DFT results

Within r2SCAN, Ta4V5CrGe2 (Amm2) is found to have a magnetic moment of 0.00 μB/formula unit. Within PBE, CoNiAl2 (P4/mmm) is found to have a magnetic moment of 0.56 μB/formula unit. Within r2SCAN+rVV10, Cu2MnSiSe4 (I-42m) (remark: other calculations of this phase find no net moment) is found to have a net moment per formula unit of 5.00 μB. Within HSE06, Sn5Te6 (R-3m) is found to have a net moment of 0.00 μB/formula unit. Within r2SCAN+rVV10, Cs2AuF (Pmmm) is found to have a total spin moment of 0.00 μB per formula unit. Within PBE, SrZn2 (Imma) is found to have a total magnetic moment of 0.00 μB per formula unit. TiBrCl (P4/nmm) was studied in WC (remark: another spin order may be lower), where its total spin moment per formula unit equals 2.00 μB. Within HSE06, CaMn2Si2N (I4/mmm) (remark: not the ground state) is found to have a magnetic moment of 6.28 μB/formula unit. Ca2Cu(PO4)2 (P-1) was studied in r2SCAN+U, where its magnetic moment equals 0.00 μB/formula unit. FeCo2Pt3Ni2 (P4mm) was studied in PBEsol (remark: another spin order may be lower), where its total spin moment per formula unit equals 8.56 μB. Within r2SCAN, HfAuAl (P-6m2) is found to have a net moment per formula unit of 0.00 μB. Within PBE, SrPdTe (P63/mmc) is found to have a total magnetic moment of 0.00 μB/formula unit. Within r2SCAN, Gd2NiRh (Pmc21) (remark: the magnetic order is undecided) is found to have a total magnetic moment per formula unit of 14.50 μB. tetragonal ruthenium sesquisilicide was studied in r2SCAN, where its net magnetic moment equals 0.00 μB/formula unit. Within r2SCAN, Cs4Mo3O10(OH)2 (P1) is found to have a total spin moment of 0.00 μB/formula unit. Sr16SnV7O32 (P-1) was studied in r2SCAN+U, where its total spin moment equals 0.00 μB per formula unit.